[DFT (PBE)] Zn2SnGeO6 (space group R3): lowest ω_opt(Γ) (< 0 if imaginary) = 107.1 cm⁻¹
[DFT (PBE)] Mn₇O₁₂ (space group P1̄, no. 2): magnetic moment = 0.00 μB/atom